## CsK3CdAsP in R3m, (10-11) surface
DFT-r2SCAN results
surface energy γ: 0.19 J m-2

## germanium disulfide in I4̄2d, tetragonal, Ga substitutional on Ge (GaGe), in the growth environment that most promotes this defect
r2SCAN with HSE06 band edges results
defect formation energy at the valence band maximum (q = +3): 0.79 eV

## Fe₂CoSn₃ in Cmmm, orthorhombic
DFT-HSE06 results
magnetic moment: 1.26 μB/atom

## Ba₈PtAu₃ in C222, orthorhombic
DFT-r2SCAN results
bulk modulus: 15 GPa

## LaPd₂Ga₃ in P6/mmm, hexagonal
DFT-r2SCAN results
La-5d N(E_F) per eV per La atom: 0.57
La-4f N(E_F) per eV per La atom: 0.079
Pd-4d N(E_F) per eV per Pd atom: 0.19
Ga-4s N(E_F) per eV per Ga atom: 0.029
Ga-4p N(E_F) per eV per Ga atom: 0.34

## BaPd(PO₄)₂ in C2/m, monoclinic, hole carriers
HSE06 + spin-orbit coupling results
S (300 K, doping 1e+18 cm⁻³): 703 μV/K
S (300 K, doping 1e+19 cm⁻³): 504 μV/K
S (300 K, doping 1e+20 cm⁻³): 306 μV/K
S (300 K, doping 1e+21 cm⁻³): 108 μV/K

## NpH₄I₅ in P1, triclinic
r2SCAN+rVV10 results
formation energy: -0.48 eV per atom

## bixbyite indium oxide in Ia3̄, cubic, Si–vacancy complex (SiIn–VIn)
DFT-HSE06 results
remark: shallow levels aren't counted
lowest charge at which the defect is stable: -2 e